Simulation summary

tetragonal Ba4Hf3S10 (I4/mmm) / r²SCAN + SOC (remark: The undoped crystal's own electrons and holes change the coefficient by 10 μV/K or more up to 10¹⁹ per cm³ at 900 K, and the second set's often at heavier doping and lower temperature too. Those values hang on the gap, and on giving electrons and holes the same relaxation time. r2SCAN usually makes a gap too narrow. HSE06 gives these bands a gap of 1.43 eV) / a-axis electrical conductivity per relaxation time σ/τ of the undoped material at 600 K 0.0017 ×10¹⁸ per Ω m s / a-axis electrical conductivity per relaxation time σ/τ of the undoped material at 900 K 0.065 ×10¹⁸ per Ω m s
YPd4 (P4/m) / r2SCAN / net spin moment 0.00 μB/atom
tetragonal Ba2Ca2Sb2O (I4/mmm) / HSE06 + SOC / 600 K thermoelectric power (TEP) without doping -42 uV/K / 900 K thermoelectric power (TEP) without doping -48 uV/K
orthorhombic SrNb2 (Pmma) / r2SCAN / ρ 5.07 g/cm3 / ΔE vs. competing phases 50 meV per atom / E_coh per atom 4.84 eV per atom / DOS(EF) 1.13 per eV per atom